Compound & Symmetry & System & Theory & Remark & Result \\
\hline
rhombohedral Ca$_{4}$InGa$_{2}$ & R$\bar{3}$m & - & DFT-r2SCAN & - & permittivity at 633 nm (ε1) -6.7; permittivity at 633 nm (ε2) 17 \\
monoclinic BaAg(SeO$_{3}$)$_{2}$ & C2/c & - & DFT-r2SCAN & - & energy above hull 61 meV/atom; cohesive energy 4.01 eV/atom; density 4.68 g/cm³ \\
monoclinic MoO$_{2}$(TeO$_{3}$) & Cc & - & DFT-r2SCAN & - & mean Bader charge (Mo) 2.85 e; mean Bader charge (Te) 2.51 e; mean Bader charge (O) -1.07 e \\
tetragonal Ba$_{2}$Pd & I4$_{1}$/amd & (100) facet & DFT-PBEsol & - & surface energy 0.38 J/m² \\
tetragonal Sr$_{2}$Pt$_{4}$AlSi$_{3}$ & P$\bar{4}$m2 & - & DFT-r2SCAN & - & plasma frequency 4.48 eV; rms Fermi velocity 5.22 ×10⁵ m/s; resistivity times mean free path 13.4 ×10⁻¹⁶ Ω m²; lowest plasma frequency 2.84 eV; highest plasma frequency 5.10 eV; resistivity times mean free path along best axis 10.4 ×10⁻¹⁶ Ω m² \\
orthorhombic Ca$_{2}$FePt$_{2}$ & Immm & - & r²SCAN+SOC & - & orbital moments (spins along c, Pt) 0.055 μB; orbital moments (spins along a, Pt) 0.037 μB \\
cubic SrPt$_{3}$Se$_{4}$ & Pm$\bar{3}$n & - & r²SCAN+rVV10 & - & density 9.57 g/cm³; energy above competing phases 124 meV/atom; cohesive energy 4.65 eV/atom; states at Fermi level 0.04 per eV per atom \\
tetragonal SrCaSe$_{2}$ & P4/nmm & Se$_\text{i}$ & r²SCAN+rVV10 with HSE06 band edges & - & zero phonon line (electron capture at charge +1) 2.66 eV; relaxation energy (electron capture at charge +1) 0.36 eV; mean phonon energy (electron capture at charge +1) 24 meV; lower bound on the Huang Rhys factor (electron capture at charge +1) 15.1; classical barrier to nonradiative capture (electron capture at charge +1) 3.64 eV; emission peak if radiative (electron capture at charge +1) 2.29 eV \\
CaLuO(BO3) & Pnma & - & DFT-r2SCAN & - & electron mass (along b) 0.39 m_e; electron mass (along c) 0.64 m_e; electron mass (along a) 0.70 m_e \\
delta′-SrSiO3 & P21/c & holes & r²SCAN+SOC & The holes are so heavy that they may hop rather than move in bands, which the calculation assumes & Seebeck coefficient at 900 K (doping 1e+18 per cm³) 795 μV/K; Seebeck coefficient at 900 K (doping 1e+19 per cm³) 597 μV/K; Seebeck coefficient at 900 K (doping 1e+20 per cm³) 398 μV/K; Seebeck coefficient at 900 K (doping 1e+21 per cm³) 195 μV/K \\
tetragonal Ba$_{4}$Sb$_{2}$O(001)/trigonal Tm$_{2}$O$_{2}$S(01$\bar{1}$1) stack & - & - & r²SCAN+rVV10 with HSE06 band edges & 4f levels left out & valence offset (film less substrate) 2.15 eV; conduction offset (film less substrate) -1.02 eV \\
NiNb2O6 & P42/mnm & - & DFT-r2SCAN & - & net moment 0.22 μB per atom \\
KFe(SeO4)2 & C2/m & - & DFT-HSE06 & - & calculated band gap 3.85 eV \\
monoclinic Sc$_{2}$Pt$_{3}$Cu$_{4}$ & C2/m & - & DFT-r2SCAN & - & unscreened plasma energy of free electrons 4.01 eV; least unscreened plasma energy over polarisations 3.37 eV; lowest plasmon 11.53 eV; sunlight absorbed by an opaque piece 44 %; daylight through a 10 nm film 25 %; width of hyperbolic range 0.00 eV \\
tetragonal Mg$_{2}$TiAu$_{3}$ & P4/mmm & (101) facet, 12.0 Å thick film & DFT-r2SCAN & - & mean distance to the nearest neighbour 2.773 Å; distance between the film's outermost nuclei 11.25 Å; shortest distance between two atoms 2.711 Å \\
tetragonal MgZr$_{3}$ & I4/mmm & - & DFT-r2SCAN & - & interband ε2 (3 eV) 16; interband ε2 (5 eV) 6.0 \\
trigonal LaIrSbO$_{6}$ & P312 & (0001) biaxial strain, ε = -4.5% & vdW-DF2 & - & density of states within about 0.2 eV of the Fermi level 0.586 states/eV per atom; spin polarisation near the Fermi level -83.94 %; largest spin moment on one atom 0.585 μB \\
Sc6Pd5Ge & Immm & - & DFT-r2SCAN & - & shear modulus 35.2 GPa; Young's modulus 95.9 GPa; Poisson ratio 0.36; density 6.71 g/cm³; hydrostatic bulk modulus 116 GPa; universal anisotropy index 0.21 \\
YSbSe3 & R-3 & - & r²SCAN+rVV10 & - & electrons per atom (filled shells, Y 4d) 1.7; electrons per atom (filled shells, Sb 5s) 1.9; band centre from the valence band top (filled shells, Sb 5s) -8.49 eV; electrons per atom (filled shells, Sb 5p) 2.3; electrons per atom (filled shells, Se 4p) 4.6; band centre from the valence band top (filled shells, Se 4p) -2.67 eV \\
monoclinic Ge$_{2}$MoO$_{6}$ & C2/c & - & r²SCAN+U & - & energy of formation -1.85 eV per atom \\
orthorhombic BaSr$_{3}$O$_{4}$ & Cmmm & Vac$_\text{Sr}$, Wyckoff 4f, x = 0.25, y = 0.25, z = 0.5, most favourable chemical potentials for this defect & r²SCAN with HSE06 band edges & further charges may be stable & formation energy with Fermi level in mid gap 0.18 eV \\
tetragonal Sr$_{5}$Ga$_{2}$Sb & I4/mcm & - & DFT-r2SCAN & - & states at Fermi level with spin-orbit coupling 0.38 per eV per atom \\
tetragonal Ca$_{2}$Rh & I4/mcm & - & PET-OMat-S (machine-learned potential) & - & elastic Debye temperature 250.1 K \\
tetragonal MgZnS$_{2}$ & P$\bar{4}$m2 & (001) biaxial strain, ε = +2% & PET-OMat-S (machine-learned potential) & - & volume 22.0 Å³ per atom \\